Formula & Space group & Theory & Volume of the conventional unit cell [Å³] & Number of formula units Z \\
\hline
Co7IrPt24 & #221 & r²SCAN & 465.9 & 1 \\